Task: estimate the AM05 result for orthorhombic LiZn₂ScO₄ (Ama2, orthorhombic) (remark: doubtful: it includes the strain energy of another functional's geometry).
Answer: energy of formation -2.17 eV per atom